Calculated properties

According to DFT (PBEsol), rock-salt InN (space group Fm-3m) has a volume of the conventional unit cell (8 atoms) of 100.5 Å³ and a volume per atom of 12.57 Å³.